Computed values

When a (110) thin film of Ru3Ir2NiAl2 (roughly 8 angstroms thick, using the ordered phase's crystallographic axes) is calculated with vdW-DF-cx, the calculated band gap is 0.00 eV.
When Nb2Mn3Pt4 (C2/m) is calculated with DFT-r2SCAN, the states at Fermi level with spin-orbit coupling is 0.55 per eV per atom and the cohesive energy with spin-orbit coupling is 5.36 eV/atom.
We ran DFT-r2SCAN on Y6RuSe5 (C2/m) and found that its mean Bader charge (Y) is 1.71 e, its mean Bader charge (Ru) is -2.75 e and its mean Bader charge (Se) is -1.50 e.
When CdSbS2Cl (Pnma) is calculated with DFT-r2SCAN, the hole Frohlich coupling is 3.59, the hole polaron binding is 102 meV and the mean longitudinal polar phonon is 27 meV.
When C13H12AgN3O3 (P-1) is calculated with DFT-HSE06, the calculated band gap is 3.21 eV.
When a hafnium interstitial in ordered Hf0.75Zr0.25O2 (I-42m) is calculated with DFT-HSE06 (remark: further charges may be stable), the transition level above valence band (+4/+2) is 4.07 eV, the transition level below conduction band (+4/+2) is 2.10 eV, the transition level above valence band (+2/+1) is 4.70 eV, the transition level below conduction band (+2/+1) is 1.47 eV, the transition level above valence band (+1/0) is 4.72 eV and the transition level below conduction band (+1/0) is 1.45 eV.
We ran DFT-r2SCAN on Hf2Zr2Ti3 (C2/m) and found that its mean Bader basin volume (Hf) is 22.4 Å³, its mean Bader basin volume (Zr) is 23.7 Å³ and its mean Bader basin volume (Ti) is 16.8 Å³.
When SrCu2O2 (I41/amd) (+1.5% uniaxial deformation along [110]) is calculated with MACE-MPA-0+D3(BJ) (machine-learned potential), the volume is 14.5 Å³/atom.
We ran DFT-HSE06 on CaMgGe (P4/nmm) (remark: without LO-TO splitting) and found that its top optical phonon is 297 cm-1.
We ran r²SCAN+rVV10 on monolayer GaSe on Zr(0001) (remark: the sheet didn't stay whole) and found that its unrelaxed work of separation is 4.46 J/m², its spacing is 2.21 Å, its work function of the contact is 4.33 eV and its change of vacuum level on adding the sheet is 0.813 eV.
We ran DFT-r2SCAN on NdMn2Si2 (I4/mmm) and found that its net moment without 4f moments is 0.00 μB per formula unit.
We ran r²SCAN with HSE06 band edges on Hf on Ca's site in Ca2Al2Hf2O9 (Pbcn) and found that its emission width at 300 K (hole capture at charge +1) is 0.65 eV.